Simulation summary

1. Li2BiNbO6 (R3): r2SCANh cell volume (hexagonal axes) 326.4 Å³, number of formula units Z 3